With OFR2, we obtain for BaCuO3Sr (space group Pmmm) (1 + 1 superlattice) a DOS near EF (about ±0.4 eV) of 0.129 states/eV per atom and a DOS spin polarization near EF of 12.19 %. Calculations on BCeMoO6 (space group P2_1/c) with r²SCAN+U yield a principal EFG component Vzz at the Mo site of 11.0 ×10²¹ V/m², a molybdenum electric field gradient (EFG) asymmetry parameter of 0.11, an absolute value of the nuclear quadrupole coupling constant of molybdenum of 5.86 MHz, a highest nuclear quadrupole resonance frequency of molybdenum of 1.75 MHz, a principal EFG component Vzz at the B site of 2.73 ×10²¹ V/m² and a boron electric field gradient (EFG) asymmetry parameter of 0.47. When HgS (P3121) is measured, the band gap is 2.1 eV (red form). Calculations on HgS (space group P4_2/mnm) with hybrid DFT (HSE06) yield a calculated lowest direct band-gap energy E_dir of 0.531 eV. With r²SCAN+U, we obtain for Mg2O3V (space group P-3m1) a bulk-to-shear modulus ratio of 1.37, a speed of sound (longitudinal) of 8.90 km s⁻¹, a sound velocity vT (shear mode) of 5.41 km s⁻¹, a Debye velocity of 5.98 km s⁻¹, a Debye temperature of 840 K and a minimum lattice contribution to the thermal conductivity of 2.4 W/(m·K). Calculations on NaTlMoBr6 (space group P-31c) with r²SCAN+U+rVV10 yield an energy separation to the next valence band of the same spin of 0.70 eV. Calculations on Br8Cd3In2 (space group C2/m) with r²SCAN+rVV10 yield an enthalpy of formation of -0.91 eV/atom. Calculations on Nd2O6PtZn (space group P2_1/c) with derived from a search for surface states (r²SCAN) (remark: may differ on a face or cut of like energy; 4f levels left out) yield a surface band gap as a percentage of the bulk gap at the semi-local level of 87 %. Calculations on ordered AgAl0.75Ga0.25S2 (space group C2) with hybrid DFT (HSE06) yield an average volume per atom of 21.4 Å³/atom. With DFT (LDA), we obtain for the (11-20) surface plane of AuGa3Sc2 (space group P3m1) (10.8 Å film) (remark: doubtful: it includes the strain energy of another functional's geometry) a surface energy per unit area of 1.66 J m-2. With DFT (r2SCAN), we obtain for AgNbO3 (space group Cmcm) a mean atoms-in-molecules (AIM) basin volume for Ag of 16.4 Å³, a mean atoms-in-molecules (AIM) basin volume for Nb of 8.8 Å³ and a mean atoms-in-molecules (AIM) basin volume for O of 11.8 Å³. Calculations on Tl2AgBiF6 (space group C2/m) with DFT (r2SCAN) yield a closest Bi–F contact distance of 2.26 Å, a closest Ag–F contact distance of 2.41 Å and a closest Tl–F contact distance of 2.74 Å. With DFT (r2SCAN), we obtain for IrTi4W (space group P-3m1) a calculated electronic band gap of 0.00 eV. With PBEsol+DMFT, we obtain for Co4CuNi3 (space group C2/m) a maximum PM-phase persistent d-shell moment of 0.968 μB, a highest instantaneous on-site magnetic moment of the d electrons of 1.657 μB and a mass enhancement factor of 2.462. Calculations on GaMn2Pd5 (space group Pbam) with r²SCAN with spin–orbit coupling yield a spin contribution to the magnetization of 0.92 T. Calculations on the point defect Sb_i in ordered Ga0.5Al0.5Sb (space group I-42d) (in the growth that favours it most) with r²SCAN+rVV10 with HSE06 band edges yield an energy of formation for net charge +1 with the electron chemical potential at the VBM of 2.73 eV, an energy of formation for net charge 0 with the electron chemical potential at the VBM of 3.27 eV, an energy of formation for net charge -1 with the electron chemical potential at the VBM of 3.86 eV, an energy of formation for net charge -2 with the electron chemical potential at the VBM of 5.76 eV and an energy of formation for net charge -3 with the electron chemical potential at the VBM of 6.95 eV. With DFT (r2SCAN), we obtain for As5PY6 (space group C2/m) a reflectance at 450 nm of 35 %, a reflectance at 550 nm of 35 %, a reflectance at 633 nm of 37 % and a reflectance at 650 nm of 37 %. Calculations on LaPt2Si2 (space group P4/nmm) with DFT (r2SCAN) (remark: has imaginary modes; without LO-TO splitting) yield a highest Γ-point phonon frequency of 342 cm⁻¹. With r²SCAN+rVV10, we obtain for ordered Sr0.5Ca0.5Cu (space group R3m) a bare conduction-electron plasma energy Ep of 4.36 eV, a lowest of the three principal unscreened plasma energies of 4.18 eV, an energy of the lowest-lying plasmon of 7.97 eV, a localized surface plasmon resonance quality factor −ε1/ε2 at 633 nm of 1.8, a solar energy absorption of an opaque layer of 31 % and a visible light transmittance of a 10 nm film of 57 %. With r²SCAN with spin–orbit coupling, we obtain for conduction-band electrons in O4ScV (space group Cmcm) a Seebeck coefficient at 900 K and a carrier concentration of 1e+18 cm⁻³ of -705 uV/K, a Seebeck coefficient at 900 K and a carrier concentration of 1e+19 cm⁻³ of -507 uV/K, a Seebeck coefficient at 900 K and a carrier concentration of 1e+20 cm⁻³ of -313 uV/K and a Seebeck coefficient at 900 K and a carrier concentration of 1e+21 cm⁻³ of -147 uV/K. Calculations on F9O6Y7 (space group C2) with DFT (r2SCAN) yield a ⟨q_Bader⟩(Y) of 2.30 e, a ⟨q_Bader⟩(O) of -1.43 e and a ⟨q_Bader⟩(F) of -0.84 e. With DFT (r2SCAN), we obtain for Au4Ga3O8Rh (space group P6_3/mmc) a theoretical density of 10.45 g/cm3, an energy relative to competing phases of 7 meV per atom and a cohesive energy (E_coh) of 4.32 eV/atom. With EAM (force field), we obtain for CuTi3 (space group Pm-3m) a wavenumber of the lowest-lying optical phonon at the Brillouin zone centre (negative if imaginary) of 158.2 cm⁻¹. With DFT (r2SCAN), we obtain for the (113) surface of Ti2AlGe3 (space group Amm2) (slab: large) a meta-GGA (r2SCAN) adsorption energy for *O of -1.756 eV. Calculations on C12H16CaCl2N4O4 (space group C2/c) with r²SCAN+rVV10 yield a formation energy relative to the convex hull of 157 meV per atom, a cohesive energy (E_coh) of 4.78 eV/atom and a theoretical density of 1.61 g/cm3. Calculations on the point defect Ni_Al in Al2GeO6Sr (space group C2/c) with r²SCAN with HSE06 band edges yield a number of unpaired electrons (q = +1) of 4, a number of unpaired electrons (q = 0) of 3 and a number of unpaired electrons (q = -1) of 2. With DFT (r2SCAN), we obtain for AsB4N2P (space group R3m) (-1% uniaxial strain along [0001]) an average volume per atom of 9.2 Å³/atom. Calculations on CuI6Np (space group C2/m) with r²SCAN+U+rVV10 yield a theoretical density of 5.73 g/cm3. Calculations on PdRu5V4 (space group P4/mmm) with DFT (r2SCAN) yield an elastic stiffness C11 of 351 GPa, an elastic stiffness C12 of 198 GPa, an elastic stiffness C13 of 199 GPa, an elastic stiffness C33 of 311 GPa, an elastic stiffness C44 of 96.7 GPa and an elastic stiffness C66 of 119 GPa. Calculations on the (100) surface plane of mullite-type Bi2Fe4O9 with r²SCAN+U yield a surface energy per unit area of 0.86 J m-2. Calculations on AlNaSe2 (space group R-3m) with DFT (PBEsol) yield a directionally averaged long-wavelength refractive index of 2.554 and an optical anisotropy Δn (ne − no) of -0.349. With r²SCAN with HSE06 band edges, we obtain for Te on F's site in Sr2TeF2 (space group I4/mmm) a zero-phonon energy for electron capture at a centre of charge 0 of 2.05 eV, a relaxation energy E_rel (electron capture, initial charge 0) of 0.78 eV, a mean phonon energy Eph for capture of an electron by the 0 charge state of 19 meV, a lower limit of the Huang-Rhys parameter for electron capture at q = 0 of 41.6, a classical energy barrier to non-radiative electron capture by the defect in charge state 0 of 0.51 eV and an emission peak energy for radiative electron capture in charge state 0 of 1.27 eV. With DFT (r2SCAN), we obtain for LaN4PZn2 (space group I-42m) an elastic shear modulus of 79.6 GPa, a Young modulus of 206 GPa, a negative ratio of transverse to axial strain of 0.29, a theoretical density of 6.20 g/cm3, a bulk modulus under hydrostatic loading of 156 GPa and a universal anisotropic index of 1.2.